Computed values

AuPtTi2 (Cmmm)
functional: PBEsol+DMFT
γ: 14.064 mJ/(mol K²)

Zn4HfSc3 (P4/mmm)
functional: r2SCAN meta-GGA
energy above the ground-state hull: 11 meV/atom
atomisation energy per atom: 3.40 eV per atom
electronic density of states at the Fermi level N(E_F): 0.79 per eV per atom
band-structure Sommerfeld coefficient γ_band: 14.80 mJ/(mol K²)
density: 6.54 g cm⁻³
SOC-corrected formation energy: -0.358 eV per atom

TiSe (P6_3/mmc)
functional: PBEsol+DMFT
γ: 3.728 mJ/(mol K²)

cubic Sr2Si (Fm-3m)
functional: r2SCAN meta-GGA
min. optical phonon freq. at Γ (imag. as negative): 121.1 1/cm
average linear thermal expansion coefficient at room temperature: 14.02 ppm/°C
macroscopic Grüneisen parameter at room temperature: 1.213
C_p at room temperature: 73.20 J/(mol K)
entropy (298.15 K): 119.94 J/(mol K)

SnCaSr (Pnma)
functional: r2SCAN meta-GGA
phonon contribution to the entropy (T = 50 K): 20.4 J/(mol K)
phonon contribution to the entropy (T = 100 K): 54.0 J/(mol K)
phonon contribution to the entropy (T = 200 K): 99.6 J/(mol K)
phonon contribution to the entropy (T = 298 K): 128.4 J/(mol K)
phonon contribution to the entropy (T = 600 K): 180.0 J/(mol K)
phonon contribution to the entropy (T = 1000 K): 217.8 J/(mol K)

a-Si28.4Ca10.9B2.5O32N26.2
functional: r2SCAN+rVV10
remark: a learned potential made the glass
lattice vibrational entropy at room temperature: 1.68 k_B per atom
zero-point energy: 99.0 meV/atom

WPtRu (P4/nmm), on the lattice of WPtCu
functional: PBEsol+DMFT
γ: 6.045 mJ/(mol K²)

Tl2SrP2 (P6_3/mmc)
functional: PET-OMAD-S (machine-learned potential)
entropy (298.15 K): 202.75 J/(mol K)